When the AlSb/In₀.₀₆₂₅Ga₀.₉₃₇₅As₀.₀₆₂₅Sb₀.₉₃₇₅ heterojunction, coherently strained to (001)-oriented AlSb is calculated with HSE06 + SOC, the CBM of the second layer relative to the first layer is -0.719 eV, the VBM of the first layer relative to the second layer is -0.488 eV, the calculated band gap Eg of the first layer is 1.543 eV and the calculated band gap Eg of the second layer is 0.336 eV.
We ran a dielectric-dependent hybrid + SOC on the SrTiO₃/KNb₀.₅Ta₀.₅O₃ heterojunction, coherently strained to (001)-oriented SrTiO₃ (remark: this method failed a lab check: barrier for electrons) and found that its CBM of the second layer relative to the first layer is -0.456 eV.
We ran a dielectric-dependent hybrid + SOC on the PbSn0.75Hf0.25O3/BaGe0.5Sn0.5O3 heterojunction, coherently strained to (001)-oriented PbSn0.75Hf0.25O3 (remark: this method failed a lab check: barrier for electrons) and found that its CBM of the second layer relative to the first layer is -2.70 eV.
When the CdSe/CdS heterojunction, coherently strained to (001)-oriented InP is calculated with HSE06 + SOC, the CBM of the second layer relative to the first layer is 0.134 eV, the VBM of the first layer relative to the second layer is 0.654 eV, the calculated band gap Eg of the first layer is 1.304 eV and the calculated band gap Eg of the second layer is 2.092 eV.
When the Ba0.5Ca0.5Zr0.25Sn0.75O3/PbTi0.5Zr0.5O3 heterojunction, coherently strained to (001)-oriented PbTi0.5Zr0.5O3 is calculated with a dielectric-dependent hybrid + SOC (remark: this method failed a lab check: barrier for electrons), the CBM of the second layer relative to the first layer is -0.468 eV.
When the Ga₀.₆₈₇₅In₀.₃₁₂₅As/In₀.₄₃₇₅Al₀.₅₆₂₅As₀.₁₂₅P₀.₈₇₅ heterojunction, coherently strained to (001)-oriented In₀.₁₂₅Ga₀.₈₇₅As is calculated with HSE06 + SOC, the CBM of the second layer relative to the first layer is 0.458 eV, the VBM of the first layer relative to the second layer is 0.744 eV, the calculated band gap Eg of the first layer is 0.848 eV and the calculated band gap Eg of the second layer is 2.05 eV.
When GaAs/In0.1875Al0.3125Ga0.5P on GaAs(001) is calculated with HSE06 + SOC, the CBM of the second layer relative to the first layer is 0.0899 eV, the VBM of the first layer relative to the second layer is 0.552 eV, the calculated band gap Eg of the first layer is 1.30 eV and the calculated band gap Eg of the second layer is 1.95 eV.
When the Ga₀.₆₈₇₅In₀.₃₁₂₅As/Al₀.₅₆₂₅Ga₀.₄₃₇₅As₀.₅Sb₀.₅ heterojunction, coherently strained to (001)-oriented In₀.₃₇₅Al₀.₆₂₅As is calculated with HSE06 + SOC, the CBM of the second layer relative to the first layer is 0.933 eV, the VBM of the first layer relative to the second layer is -0.184 eV, the calculated band gap Eg of the first layer is 0.719 eV and the calculated band gap Eg of the second layer is 1.47 eV.
When β-Ga2O3/β-AlIn0.5Ga0.5O3 on β-AlIn0.5Ga0.5O3(−201) is calculated with a dielectric-dependent hybrid + SOC, the CBM of the second layer relative to the first layer is 0.408 eV, the calculated band gap Eg of the first layer is 4.869 eV and the calculated band gap Eg of the second layer is 5.141 eV.
We ran a dielectric-dependent hybrid + SOC on the KTaO₃/KSb₀.₂₅Nb₀.₇₅O₃ heterojunction, coherently strained to (001)-oriented Ba₀.₅Ca₀.₅Hf₀.₅Sn₀.₅O₃ (remark: this method failed a lab check: barrier for electrons) and found that its CBM of the second layer relative to the first layer is -0.565 eV.
When the AlSb₀.₅P₀.₅/Mg₀.₆₂₅Hg₀.₃₇₅Se heterojunction, coherently strained to (110)-oriented InP is calculated with HSE06 + SOC (remark: this method failed a lab check: barrier for electrons), the CBM of the second layer relative to the first layer is -0.718 eV.
When the CdSe₀.₇₅S₀.₂₅/AlSb heterojunction, coherently strained to (110)-oriented InAs is calculated with HSE06 + SOC (remark: this method failed a lab check: barrier for electrons), the CBM of the second layer relative to the first layer is 1.23 eV.